1. AgScSnTe3 (space group Cmcm, orthorhombic): r²SCAN+rVV10 Fermi-level DOS including spin-orbit effects 0.008 per eV per atom
2. AuBiSb (space group P213, cubic): r²SCAN+rVV10 Fermi-level DOS including spin-orbit effects 0.50 per eV per atom
3. Tl2AgPdF6 (space group I4/m, tetragonal): r²SCAN Fermi-level DOS including spin-orbit effects 0.13 per eV per atom
4. ZrTaFe2 (space group P4/mmm): r²SCAN Fermi-level DOS including spin-orbit effects 0.68 per eV per atom, SOC-corrected cohesive energy 5.62 eV atom⁻¹
5. CaAu3Ga4 (space group P4/mmm): r²SCAN Fermi-level DOS including spin-orbit effects 0.34 per eV per atom
6. Ca3Zn2Sn7 (space group P2/m, monoclinic): r²SCAN Fermi-level DOS including spin-orbit effects 0.35 per eV per atom
7. PaSc3Ru3 (space group R3m, rhombohedral): r²SCAN Fermi-level DOS including spin-orbit effects 0.36 per eV per atom
8. HfCrMn (space group Pm, monoclinic): r²SCAN Fermi-level DOS including spin-orbit effects 0.64 per eV per atom, SOC-corrected cohesive energy 4.30 eV atom⁻¹
9. Ir3Te2Se4 (space group C2/m, monoclinic): r²SCAN Fermi-level DOS including spin-orbit effects 0.31 per eV per atom
10. ZnAu2GeTe4 (space group I-42m, tetragonal): r²SCAN+rVV10 Fermi-level DOS including spin-orbit effects 0.12 per eV per atom
11. Pd5ZnSb (space group P4/mmm, tetragonal): r²SCAN Fermi-level DOS including spin-orbit effects 0.31 per eV per atom
12. AcRuIrGe2 (space group I-4m2): r²SCAN Fermi-level DOS including spin-orbit effects 0.44 per eV per atom